Computed values

DFT-r2SCAN predicts that SrAl4O7 (C2/c) has a per-axis u_rms of O at T = 0 K of 5.6 pm, a per-axis u_rms of O at T = 300 K of 8.6 pm, a per-axis u_rms of Al at T = 0 K of 4.3 pm, a per-axis u_rms of Al at T = 300 K of 6.9 pm, a per-axis u_rms of Sr at T = 0 K of 4.1 pm and a per-axis u_rms of Sr at T = 300 K of 8.4 pm. DFT-HSE06 predicts that cesium hexafluoroosmate(V) (R-3m) (+0.5% strain applied along the [1-100] axis) (remark: doubtful) has a hole effective mass mh* harmonically averaged over directions of 8.511 m₀. r2SCAN+rVV10 predicts that Ho4BBr5 (C2/m) has a heat of formation of -1.64 eV atom⁻¹. r2SCAN with HSE06 band edges predicts that the point defect As_i in hafnium pyroarsenate (P2_1/c) (optimal growth conditions for forming the defect) (remark: further charges may be stable) has a defect formation energy of the -3 charge state for EF at the valence band edge of 18.02 eV.